Crystal	Symmetry	Case	Method	Remark	Result	experimental value
NbSe2/1L WSe2 junction	-	-	r²SCAN+rVV10 with HSE06 band edges	this method failed a lab check: a barrier's change between two contacts, against spectra	n-type Schottky barrier height 1.833 eV; p-type Schottky barrier height -0.083 eV	-
Ca2Sr5	C2/m	-	DFT-r2SCAN	-	lattice parameter along the a axis 13.25 Å; lattice parameter b 5.919 Å; lattice parameter c 9.498 Å	-
Ni2In2Te	P-6m2	-	DFT-PBEsol	-	E_form 0.02 eV/atom	-
ordered ZnSe0.25S0.75	P-43m	Vac_S, in the growth that favours it most	r²SCAN with HSE06 band edges	-	formation energy (charge +2, Fermi level at VBM) -1.05 eV; formation energy (charge +1, Fermi level at VBM) 0.92 eV; formation energy (charge 0, Fermi level at VBM) 2.08 eV; formation energy (charge -1, Fermi level at VBM) 4.61 eV; formation energy (charge -2, Fermi level at VBM) 7.16 eV	-
Sn4PdIr3Ca2	P-4m2	-	DFT-r2SCAN	-	Vzz at the Ca nucleus 1.26 ×10²¹ V/m²; (Vxx − Vyy)/Vzz at the Ca site 0.36; magnitude of the Ca quadrupole coupling constant 1.24 MHz; highest NQR transition frequency for Ca 0.262 MHz; Vzz at the Pd nucleus 6.48 ×10²¹ V/m²; (Vxx − Vyy)/Vzz at the Pd site 0.00	-
Al2Pd2Ti3	R-3m	-	DFT-r2SCAN	-	CIELAB lightness 77; CIE a* -1; color parameter b* 4; C* value in CIELAB color space 4	-
Ga2MnZr6	P-62m	-	DFT-r2SCAN	-	mean sphere-integrated spin moment per Mn atom 2.42 μ_B	-
La3As2Se	P-3m1	-	r²SCAN+rVV10	-	La–As nearest-neighbor distance 3.01 Å; La–Se nearest-neighbor distance 3.12 Å	-
Sc2CaS4	Pnma	La_Ca, in the growth that favours it most	r²SCAN with HSE06 band edges	-	formation energy with the Fermi level at midgap -0.76 eV	-
BaCF	C2/m	-	DFT-r2SCAN	-	elastic tensor component C11 80.9 GPa; elastic tensor component C12 35.0 GPa; elastic tensor component C13 40.9 GPa; elastic tensor component C22 74.9 GPa; elastic tensor component C23 28.9 GPa; elastic tensor component C33 73.0 GPa	-
PrKS2	R-3m	electrons in the conduction band	r²SCAN + SOC	-	thermoelectric power (TEP) at 300 K with doping of 1e+18 per cubic centimetre -536 μV K⁻¹; thermoelectric power (TEP) at 300 K with doping of 1e+19 per cubic centimetre -340 μV K⁻¹; thermoelectric power (TEP) at 300 K with doping of 1e+20 per cubic centimetre -157 μV K⁻¹; thermoelectric power (TEP) at 300 K with doping of 1e+21 per cubic centimetre -43 μV K⁻¹	-
Sn4PtPdCa2	Amm2	-	DFT-r2SCAN	-	volume-normalised absorption cross-section of a small spherical particle in water over 400–700 nm 16 μm²/μm³; volume-normalised absorption cross-section of a small spherical particle in water over 700–1350 nm 7.5 μm²/μm³	-
TaAl2C3	P-3m1	+1% biaxial strain in the (10-10) plane	DFT-HSE06	-	lowest ω_opt(Γ) (< 0 if imaginary) -26.93 cm^-1	-
ordered AgTe0.5S0.5	Cmc21	-	r²SCAN+rVV10	-	phonon cut-off frequency ν_max 284 cm^-1; average phonon wavenumber 120 cm^-1; ΘD from the first moment of the phonon DOS 230 K; width of the largest phonon bandgap 33 cm^-1; zero-point energy (ZPE) 22.3 meV atom⁻¹; specific heat at constant volume at 298 K 0.256 J/(g K)	-
tetragonal MnIr(101)/bcc W(110), fit 2	-	-	r²SCAN+rVV10	-	interface separation energy 5.51 J/m2; shortest interatomic distance across the interface 2.47 Å; contact potential difference -0.0780 eV	-
Be3ZnCsF9	P-6c2	-	DFT-r2SCAN	-	magnitude of the Zn quadrupole coupling constant 2.76 MHz; highest NQR transition frequency for Zn 0.828 MHz; Vzz at the Be nucleus 0.24 ×10²¹ V/m²; (Vxx − Vyy)/Vzz at the Be site 0.60; magnitude of the Be quadrupole coupling constant 0.301 MHz; highest NQR transition frequency for Be 0.159 MHz	-
Ca2Li2Si5O13	P-1	-	DFT-r2SCAN	-	average net Bader charge per Li atom 0.91 e; average net Bader charge per Ca atom 1.64 e; average net Bader charge per Si atom 3.34 e; average net Bader charge per O atom -1.67 e	-
GaCoTaLi (110) surface	F-43m	4.1 Å film	r²SCAN+rVV10	-	E_surf 2.23 J/m2	-
lanthanum oxyselenide (La2O2Se)	P-3m1	Vac_O	r²SCAN with HSE06 band edges	further charges may be stable	zero-phonon line for electron capture in charge state +2 1.76 eV; structural relaxation energy after a defect of charge +2 captures an electron 0.60 eV; mean phonon energy of the q → q − 1 electron-capture transition with q = +2 30 meV; lower-bound estimate of the Huang–Rhys parameter S for electron trapping in charge state +2 19.7; classical barrier for nonradiative electron capture in the +2 charge state 0.56 eV; PL peak position for radiative electron capture by the +2 charge state 1.16 eV	-
Ti4MoNi3	Pmm2	(111) surface, no spin	DFT-r2SCAN	perhaps lowered by a distortion	E_surf 1.81 J/m2	-
zinc metasilicate (ZnSiO3)	Pm-3m	-	DFT-PBEsol	-	bulk modulus K 253 GPa	ZnSiO3 (ilmenite): bulk modulus 216 GPa (K' assumed 4, static compression XRD)
BiSnIn2Cu	P3m1	-	PET-OMat-S (machine-learned potential)	-	lowest ω_opt(Γ) (< 0 if imaginary) 51.42 cm^-1	-
Y2PBrCl	P3m1	-	r²SCAN+rVV10	-	volume 25.9 Å³/atom	-
ordered WS1.25Se0.75	P3m1	-	r²SCAN+D3(BJ)	-	volume 18.9 Å³/atom	-